PdAg (space group Pmma)
functional: vdW-DF3-opt1
unit-cell volume (4 atoms): 63.24 Å³
volume per atom: 15.81 Å³

SnSi₅C₆ (space group Cm)
functional: GGA-PBEsol
unit-cell volume: 268.8 Å³
number of formula units Z: 2
volume per atom: 11.20 Å³

rutile-type CrO₂
functional: GGA-PBEsol
unit-cell volume (Z = 2): 56.04 Å³

GaAl₅As₆ (space group P3m1)
functional: GGA-PBEsol
unit-cell volume: 274.7 Å³
number of formula units Z: 1
volume per atom: 22.89 Å³

In2NP (space group P3m1)
functional: GGA-PBE
unit-cell volume: 83.95 Å³
number of formula units Z: 1

Li₂CuSn (space group F4̄3m)
functional: r²SCAN
unit-cell volume (16 atoms): 245.4 Å³
volume per atom: 15.34 Å³

α-Ti
functional: EAM (force field)
unit-cell volume (2 atoms): 35.74 Å³

V₃Mo (space group Cmcm)
functional: PET-OMat-S (machine-learned potential)
unit-cell volume: 223.5 Å³
number of formula units Z: 4

LiZn₄N₃ (space group R3̄m)
functional: r²SCAN
unit-cell volume (hexagonal axes): 290.4 Å³
number of atoms in the cell: 24
volume per atom: 12.10 Å³

Hg11Br4Cl2 (space group C2/m)
functional: r2SCAN+D3
unit-cell volume (34 atoms): 942.5 Å³
volume per atom: 27.72 Å³

Ti3Mo (space group Imma)
functional: EAM (force field)
remark: doubtful: it relaxed to a cell whose proportions differ from the given one's by over 8%
unit-cell volume (Z = 4): 273.3 Å³

ordered AlSb₀.₂₅P₀.₂₅As₀.₅ (space group Pm)
functional: PBE+D3
unit-cell volume: 194.4 Å³
number of atoms in the cell: 8

TaBe₂C₂ (space group P3̄m1)
functional: r²SCAN
unit-cell volume (Z = 1): 42.75 Å³

Sn₃N₄ (space group P6₃)
functional: GGA-PBEsol
unit-cell volume: 231.8 Å³
number of atoms in the cell: 14
volume per atom: 16.56 Å³

Ge (space group P4₃2₁2)
functional: MACE-MPA-0 (machine-learned potential)
unit-cell volume: 263.5 Å³
number of atoms in the cell: 12

rock-salt AgCl (space group Fm-3m)
functional: PET-MAD-S 1.6 (machine-learned potential)
unit-cell volume: 171.6 Å³
number of atoms in the cell: 8